| compound | symmetry | system | method | result |
|---|---|---|---|---|
| Co3PdCu4 | P4/mmm | - | DFT-r2SCAN | bulk modulus 179 GPa |
| Sr6CaZr(BO3)6 | R-3 | zirconium vacancy | r2SCAN with HSE06 band edges | transition level above valence band (-3/-4) 2.71 eV; transition level below conduction band (-3/-4) 3.37 eV |
| K2TlPO4 | Imm2 | - | MACE-MPA-0 (machine-learned potential) | bulk modulus 32 GPa |
| RuNiCu | Imm2 | - | DFT-r2SCAN | density of states within about 0.2 eV of the Fermi level 1.391 states/eV per atom; mean Fermi velocity 2.130 10⁵ m/s |
| Ba2HfTiN4 | P4mm | - | GW (G0W0 from r2SCAN) | calculated least direct gap 2.10 eV; quasiparticle weight at valence top 0.75; quasiparticle weight at conduction bottom 0.80; calculated band gap with spin-orbit coupling 2.01 eV; calculated least direct gap with spin-orbit coupling 2.01 eV |
| alpha-BaSn(PO4)2 | - | interstitial hydrogen, in the growth that favours it most | r2SCAN with HSE06 band edges | formation energy with Fermi level at valence band top (charge +1) -2.14 eV; formation energy with Fermi level at valence band top (charge 0) 2.75 eV; formation energy with Fermi level at valence band top (charge -1) 6.95 eV |
| silver indium selenide (AgInSe2) | P42/m | +1% uniaxial strain along [100], other dimensions held | DFT-PBEsol | mean electron effective mass 0.41 m_e |
| HgIn2UI6 | P1 | - | r2SCAN+U | electrons per atom (filled shells, Hg 5d) 10; band centre from the valence band top (filled shells, Hg 5d) -5.07 eV; electrons per atom (filled shells, In 5s) 1.9; band centre from the valence band top (filled shells, In 5s) -2.89 eV; electrons per atom (filled shells, In 5p) 1.0; electrons per atom (filled shells, U 6d) 2.4 |